DFT results

When CrSiS3 (space group R-3) is calculated with hybrid DFT (HSE06), the electronic permittivity is 6.86, the refractive index is 2.62, the birefringence is 0.637, the reflectance below the gap is 0.200 and the electronic polarisability is 14.9 Å³ per formula unit.

We ran DFT (r2SCAN) on Nd3MnAlS7 (neodymium manganese aluminum sulfide) (space group P63) and found that its mean phonon frequency (Nd) is 105 cm-1, its mean phonon frequency (Mn) is 144 cm-1, its mean phonon frequency (Al) is 339 cm-1 and its mean phonon frequency (S) is 235 cm-1.